Formula  Functional  Remark  Result
melt-quenched amorphous Hf–Al–Ti–O (23.7 at.% Hf, 6.2 at.% Al, 4.5 at.% Ti and 65.6 at.% O)  r2SCAN+rVV10  a learned potential made the glass; this method failed its lab check; its conductivities tend to be low  thermal conductivity at 100 K from Allen-Feldman theory 0.387 W m⁻¹ K⁻¹; thermal conductivity at 150 K from Allen-Feldman theory 0.554 W m⁻¹ K⁻¹; thermal conductivity at 200 K from Allen-Feldman theory 0.687 W m⁻¹ K⁻¹; thermal conductivity at 250 K from Allen-Feldman theory 0.786 W m⁻¹ K⁻¹; thermal conductivity at 400 K from Allen-Feldman theory 0.952 W m⁻¹ K⁻¹; thermal conductivity at 500 K from Allen-Feldman theory 1.00 W m⁻¹ K⁻¹
melt-quenched amorphous GeSiS (atomic ratio Ge:Si:S = 39:11:50)  r2SCAN+rVV10  a learned potential made the glass; this method failed its lab check; its conductivities tend to be low  thermal conductivity at 600 K from Allen-Feldman theory 0.247 W m⁻¹ K⁻¹
melt-quenched amorphous Hf–Ti–La–Ba–O (17.1 at.% Hf, 7.9 at.% Ti, 7.1 at.% La, 3.6 at.% Ba and 64.3 at.% O)  r2SCAN+rVV10  a learned potential made the glass; this method failed its lab check; its conductivities tend to be low  thermal conductivity at 100 K from Allen-Feldman theory 0.362 W m⁻¹ K⁻¹; thermal conductivity at 150 K from Allen-Feldman theory 0.489 W m⁻¹ K⁻¹; thermal conductivity at 200 K from Allen-Feldman theory 0.585 W m⁻¹ K⁻¹; thermal conductivity at 250 K from Allen-Feldman theory 0.654 W m⁻¹ K⁻¹; thermal conductivity at 400 K from Allen-Feldman theory 0.767 W m⁻¹ K⁻¹; thermal conductivity at 500 K from Allen-Feldman theory 0.802 W m⁻¹ K⁻¹
melt-quenched amorphous Si–Al–B–O (27.9 at.% Si, 4.1 at.% Al, 2.4 at.% B and 65.6 at.% O)  r2SCAN+rVV10  a learned potential made the glass; the cells have voids; this method failed its lab check; its conductivities tend to be low  thermal conductivity at 600 K from Allen-Feldman theory 1.08 W m⁻¹ K⁻¹
melt-quenched amorphous Si–Al–B–Ti–O (19.3 at.% Si, 8.9 at.% Al, 5 at.% B, 2.5 at.% Ti and 64.3 at.% O)  r2SCAN+rVV10  a learned potential made the glass; this method failed its lab check; its conductivities tend to be low  thermal conductivity at 600 K from Allen-Feldman theory 1.03 W m⁻¹ K⁻¹
melt-quenched amorphous SiTeSe (atomic ratio Si:Te:Se = 31:5:64)  r2SCAN+rVV10  a learned potential made the glass; this method failed its lab check; its conductivities tend to be low  thermal conductivity at 100 K from Allen-Feldman theory 0.115 W m⁻¹ K⁻¹; thermal conductivity at 150 K from Allen-Feldman theory 0.129 W m⁻¹ K⁻¹; thermal conductivity at 200 K from Allen-Feldman theory 0.138 W m⁻¹ K⁻¹; thermal conductivity at 250 K from Allen-Feldman theory 0.144 W m⁻¹ K⁻¹; thermal conductivity at 400 K from Allen-Feldman theory 0.152 W m⁻¹ K⁻¹; thermal conductivity at 500 K from Allen-Feldman theory 0.154 W m⁻¹ K⁻¹
melt-quenched amorphous GeSbTeS (atomic ratio Ge:Sb:Te:S = 5:13:76:6)  r2SCAN+rVV10  a learned potential made the glass; this method failed its lab check; its conductivities tend to be low  thermal conductivity at 100 K from Allen-Feldman theory 0.138 W m⁻¹ K⁻¹; thermal conductivity at 150 K from Allen-Feldman theory 0.142 W m⁻¹ K⁻¹; thermal conductivity at 200 K from Allen-Feldman theory 0.144 W m⁻¹ K⁻¹; thermal conductivity at 250 K from Allen-Feldman theory 0.145 W m⁻¹ K⁻¹; thermal conductivity at 400 K from Allen-Feldman theory 0.146 W m⁻¹ K⁻¹; thermal conductivity at 500 K from Allen-Feldman theory 0.146 W m⁻¹ K⁻¹
melt-quenched amorphous GaGeTe (atomic ratio Ga:Ge:Te = 22:25:53)  r2SCAN+rVV10  a learned potential made the glass; this method failed its lab check; its conductivities tend to be low  thermal conductivity at 100 K from Allen-Feldman theory 0.151 W m⁻¹ K⁻¹; thermal conductivity at 150 K from Allen-Feldman theory 0.158 W m⁻¹ K⁻¹; thermal conductivity at 200 K from Allen-Feldman theory 0.162 W m⁻¹ K⁻¹; thermal conductivity at 250 K from Allen-Feldman theory 0.163 W m⁻¹ K⁻¹; thermal conductivity at 400 K from Allen-Feldman theory 0.165 W m⁻¹ K⁻¹; thermal conductivity at 500 K from Allen-Feldman theory 0.165 W m⁻¹ K⁻¹
melt-quenched amorphous La–Hf–O–N (21.4 at.% La, 16.8 at.% Hf, 53.7 at.% O and 8 at.% N)  r2SCAN+rVV10  a learned potential made the glass; this method failed its lab check; its conductivities tend to be low  thermal conductivity at 100 K from Allen-Feldman theory 0.412 W m⁻¹ K⁻¹; thermal conductivity at 150 K from Allen-Feldman theory 0.540 W m⁻¹ K⁻¹; thermal conductivity at 200 K from Allen-Feldman theory 0.629 W m⁻¹ K⁻¹; thermal conductivity at 250 K from Allen-Feldman theory 0.689 W m⁻¹ K⁻¹; thermal conductivity at 400 K from Allen-Feldman theory 0.780 W m⁻¹ K⁻¹; thermal conductivity at 500 K from Allen-Feldman theory 0.806 W m⁻¹ K⁻¹
melt-quenched amorphous GeAsTeSe (atomic ratio Ge:As:Te:Se = 15:20:20:45)  r2SCAN+rVV10  a learned potential made the glass; this method failed its lab check; its conductivities tend to be low  thermal conductivity at 600 K from Allen-Feldman theory 0.131 W m⁻¹ K⁻¹
amorphous Ga43Ge30Zn27 oxide  r2SCAN+rVV10  a learned potential made the glass; this method failed its lab check; its conductivities tend to be low  thermal conductivity at 600 K from Allen-Feldman theory 0.881 W m⁻¹ K⁻¹
melt-quenched amorphous SiC:H (5 at.% Si, 58 at.% C and 37 at.% H, density 2.459 g/cm³)  r2SCAN+rVV10  a learned potential made the glass; the glass is under strong stress; this method failed its lab check; its conductivities tend to be low  thermal conductivity at 600 K from Allen-Feldman theory 1.84 W m⁻¹ K⁻¹
melt-quenched amorphous Al30.8La9.2O60  r2SCAN+rVV10  a learned potential made the glass; this method failed its lab check; its conductivities tend to be low  thermal conductivity at 600 K from Allen-Feldman theory 1.22 W m⁻¹ K⁻¹
melt-quenched amorphous Bi–Al–Te–O (17.9 at.% Bi, 15.6 at.% Al, 5.4 at.% Te and 61.1 at.% O)  r2SCAN+rVV10  a learned potential made the glass; this method failed its lab check; its conductivities tend to be low  thermal conductivity at 600 K from Allen-Feldman theory 0.634 W m⁻¹ K⁻¹
melt-quenched amorphous GeAsSe (atomic ratio Ge:As:Se = 18:27:55)  r2SCAN+rVV10  a learned potential made the glass; this method failed its lab check; its conductivities tend to be low  thermal conductivity at 600 K from Allen-Feldman theory 0.147 W m⁻¹ K⁻¹
amorphous Si67H23N10 at 2.330 g/cm³  r2SCAN+rVV10  a learned potential made the glass; this method failed its lab check; its conductivities tend to be low  thermal conductivity at 600 K from Allen-Feldman theory 0.699 W m⁻¹ K⁻¹
amorphous Sb17Te51Se32  r2SCAN+rVV10  a learned potential made the glass; this method failed its lab check; its conductivities tend to be low  thermal conductivity at 100 K from Allen-Feldman theory 0.146 W m⁻¹ K⁻¹; thermal conductivity at 150 K from Allen-Feldman theory 0.152 W m⁻¹ K⁻¹; thermal conductivity at 200 K from Allen-Feldman theory 0.154 W m⁻¹ K⁻¹; thermal conductivity at 250 K from Allen-Feldman theory 0.155 W m⁻¹ K⁻¹; thermal conductivity at 400 K from Allen-Feldman theory 0.156 W m⁻¹ K⁻¹; thermal conductivity at 500 K from Allen-Feldman theory 0.157 W m⁻¹ K⁻¹
melt-quenched amorphous Al–Sc–Si–O (21.6 at.% Al, 13.7 at.% Sc, 3.9 at.% Si and 60.8 at.% O)  r2SCAN+rVV10  a learned potential made the glass; this method failed its lab check; its conductivities tend to be low  thermal conductivity at 100 K from Allen-Feldman theory 0.531 W m⁻¹ K⁻¹; thermal conductivity at 150 K from Allen-Feldman theory 0.805 W m⁻¹ K⁻¹; thermal conductivity at 200 K from Allen-Feldman theory 1.01 W m⁻¹ K⁻¹; thermal conductivity at 250 K from Allen-Feldman theory 1.15 W m⁻¹ K⁻¹; thermal conductivity at 400 K from Allen-Feldman theory 1.38 W m⁻¹ K⁻¹; thermal conductivity at 500 K from Allen-Feldman theory 1.46 W m⁻¹ K⁻¹
melt-quenched amorphous SiN:H (50 at.% Si, 17 at.% N and 33 at.% H, density 1.855 g/cm³)  r2SCAN+rVV10  a learned potential made the glass; this method failed its lab check; its conductivities tend to be low  thermal conductivity at 600 K from Allen-Feldman theory 0.522 W m⁻¹ K⁻¹
melt-quenched amorphous GeSbSe (atomic ratio Ge:Sb:Se = 38:25:37)  r2SCAN+rVV10  a learned potential made the glass; this method failed its lab check; its conductivities tend to be low  thermal conductivity at 100 K from Allen-Feldman theory 0.164 W m⁻¹ K⁻¹; thermal conductivity at 150 K from Allen-Feldman theory 0.174 W m⁻¹ K⁻¹; thermal conductivity at 200 K from Allen-Feldman theory 0.178 W m⁻¹ K⁻¹; thermal conductivity at 250 K from Allen-Feldman theory 0.180 W m⁻¹ K⁻¹; thermal conductivity at 400 K from Allen-Feldman theory 0.182 W m⁻¹ K⁻¹; thermal conductivity at 500 K from Allen-Feldman theory 0.183 W m⁻¹ K⁻¹
melt-quenched amorphous Ta–Zr–Si–O (18.2 at.% Ta, 9.7 at.% Zr, 2.4 at.% Si and 69.7 at.% O)  r2SCAN+rVV10  a learned potential made the glass; this method failed its lab check; its conductivities tend to be low  thermal conductivity at 100 K from Allen-Feldman theory 0.368 W m⁻¹ K⁻¹; thermal conductivity at 150 K from Allen-Feldman theory 0.502 W m⁻¹ K⁻¹; thermal conductivity at 200 K from Allen-Feldman theory 0.599 W m⁻¹ K⁻¹; thermal conductivity at 250 K from Allen-Feldman theory 0.670 W m⁻¹ K⁻¹; thermal conductivity at 400 K from Allen-Feldman theory 0.792 W m⁻¹ K⁻¹; thermal conductivity at 500 K from Allen-Feldman theory 0.832 W m⁻¹ K⁻¹
melt-quenched amorphous Al–Sr–Hf–O (23.3 at.% Al, 8.8 at.% Sr, 8 at.% Hf and 59.8 at.% O)  r2SCAN+rVV10  a learned potential made the glass; this method failed its lab check; its conductivities tend to be low  thermal conductivity at 600 K from Allen-Feldman theory 0.963 W m⁻¹ K⁻¹
melt-quenched amorphous Al–Ge–Si–Sr–O (12.2 at.% Al, 11.2 at.% Ge, 10.8 at.% Si, 1.8 at.% Sr and 64 at.% O)  r2SCAN+rVV10  a learned potential made the glass; this method failed its lab check; its conductivities tend to be low  thermal conductivity at 600 K from Allen-Feldman theory 0.904 W m⁻¹ K⁻¹
melt-quenched amorphous SbTeSeS (atomic ratio Sb:Te:Se:S = 13:37:23:27)  r2SCAN+rVV10  a learned potential made the glass; this method failed its lab check; its conductivities tend to be low  thermal conductivity at 100 K from Allen-Feldman theory 0.134 W m⁻¹ K⁻¹; thermal conductivity at 150 K from Allen-Feldman theory 0.140 W m⁻¹ K⁻¹; thermal conductivity at 200 K from Allen-Feldman theory 0.142 W m⁻¹ K⁻¹; thermal conductivity at 250 K from Allen-Feldman theory 0.144 W m⁻¹ K⁻¹; thermal conductivity at 400 K from Allen-Feldman theory 0.145 W m⁻¹ K⁻¹; thermal conductivity at 500 K from Allen-Feldman theory 0.145 W m⁻¹ K⁻¹
melt-quenched amorphous In38.1Zn2.4O59.5  r2SCAN+rVV10  a learned potential made the glass; this method failed its lab check; its conductivities tend to be low  thermal conductivity at 600 K from Allen-Feldman theory 0.901 W m⁻¹ K⁻¹
melt-quenched amorphous Al–Ge–Zr–O (17.4 at.% Al, 14.5 at.% Ge, 4.3 at.% Zr and 63.8 at.% O)  r2SCAN+rVV10  a learned potential made the glass; this method failed its lab check; its conductivities tend to be low  thermal conductivity at 100 K from Allen-Feldman theory 0.443 W m⁻¹ K⁻¹; thermal conductivity at 150 K from Allen-Feldman theory 0.641 W m⁻¹ K⁻¹; thermal conductivity at 200 K from Allen-Feldman theory 0.785 W m⁻¹ K⁻¹; thermal conductivity at 250 K from Allen-Feldman theory 0.891 W m⁻¹ K⁻¹; thermal conductivity at 400 K from Allen-Feldman theory 1.07 W m⁻¹ K⁻¹; thermal conductivity at 500 K from Allen-Feldman theory 1.13 W m⁻¹ K⁻¹
melt-quenched amorphous Ti–Nb–Pb–O (26.6 at.% Ti, 4.7 at.% Nb, 2 at.% Pb and 66.8 at.% O)  r2SCAN+rVV10  a learned potential made the glass; this method failed its lab check; its conductivities tend to be low  thermal conductivity at 100 K from Allen-Feldman theory 0.463 W m⁻¹ K⁻¹; thermal conductivity at 150 K from Allen-Feldman theory 0.687 W m⁻¹ K⁻¹; thermal conductivity at 200 K from Allen-Feldman theory 0.850 W m⁻¹ K⁻¹; thermal conductivity at 250 K from Allen-Feldman theory 0.967 W m⁻¹ K⁻¹; thermal conductivity at 400 K from Allen-Feldman theory 1.16 W m⁻¹ K⁻¹; thermal conductivity at 500 K from Allen-Feldman theory 1.22 W m⁻¹ K⁻¹
melt-quenched amorphous SiN0.099 (density 2.351 g/cm³)  r2SCAN+rVV10  a learned potential made the glass; this method failed its lab check; its conductivities tend to be low  thermal conductivity at 100 K from Allen-Feldman theory 0.456 W m⁻¹ K⁻¹; thermal conductivity at 150 K from Allen-Feldman theory 0.600 W m⁻¹ K⁻¹; thermal conductivity at 200 K from Allen-Feldman theory 0.682 W m⁻¹ K⁻¹; thermal conductivity at 250 K from Allen-Feldman theory 0.730 W m⁻¹ K⁻¹; thermal conductivity at 400 K from Allen-Feldman theory 0.793 W m⁻¹ K⁻¹; thermal conductivity at 500 K from Allen-Feldman theory 0.809 W m⁻¹ K⁻¹
melt-quenched amorphous Ta–Zr–Ti–O (13.4 at.% Ta, 11.8 at.% Zr, 5.9 at.% Ti and 68.9 at.% O)  r2SCAN+rVV10  a learned potential made the glass; this method failed its lab check; its conductivities tend to be low  thermal conductivity at 100 K from Allen-Feldman theory 0.415 W m⁻¹ K⁻¹; thermal conductivity at 150 K from Allen-Feldman theory 0.583 W m⁻¹ K⁻¹; thermal conductivity at 200 K from Allen-Feldman theory 0.708 W m⁻¹ K⁻¹; thermal conductivity at 250 K from Allen-Feldman theory 0.799 W m⁻¹ K⁻¹; thermal conductivity at 400 K from Allen-Feldman theory 0.951 W m⁻¹ K⁻¹; thermal conductivity at 500 K from Allen-Feldman theory 1.00 W m⁻¹ K⁻¹
melt-quenched amorphous SiBN:H (36 at.% Si, 21 at.% B, 16 at.% N and 27 at.% H, density 2.413 g/cm³)  r2SCAN+rVV10  a learned potential made the glass; this method failed its lab check; its conductivities tend to be low  thermal conductivity at 100 K from Allen-Feldman theory 0.376 W m⁻¹ K⁻¹; thermal conductivity at 150 K from Allen-Feldman theory 0.528 W m⁻¹ K⁻¹; thermal conductivity at 200 K from Allen-Feldman theory 0.630 W m⁻¹ K⁻¹; thermal conductivity at 250 K from Allen-Feldman theory 0.701 W m⁻¹ K⁻¹; thermal conductivity at 400 K from Allen-Feldman theory 0.814 W m⁻¹ K⁻¹; thermal conductivity at 500 K from Allen-Feldman theory 0.851 W m⁻¹ K⁻¹
melt-quenched amorphous GeSe (atomic ratio Ge:Se = 6:94)  r2SCAN+rVV10  a learned potential made the glass; this method failed its lab check; its conductivities tend to be low  thermal conductivity at 100 K from Allen-Feldman theory 0.117 W m⁻¹ K⁻¹; thermal conductivity at 150 K from Allen-Feldman theory 0.123 W m⁻¹ K⁻¹; thermal conductivity at 200 K from Allen-Feldman theory 0.125 W m⁻¹ K⁻¹; thermal conductivity at 250 K from Allen-Feldman theory 0.126 W m⁻¹ K⁻¹; thermal conductivity at 400 K from Allen-Feldman theory 0.127 W m⁻¹ K⁻¹; thermal conductivity at 500 K from Allen-Feldman theory 0.127 W m⁻¹ K⁻¹
melt-quenched amorphous Zn–Ga–In–W–O (18.5 at.% Zn, 9.3 at.% Ga, 6.9 at.% In, 5.6 at.% W and 59.7 at.% O)  r2SCAN+rVV10  a learned potential made the glass; this method failed its lab check; its conductivities tend to be low  thermal conductivity at 600 K from Allen-Feldman theory 0.764 W m⁻¹ K⁻¹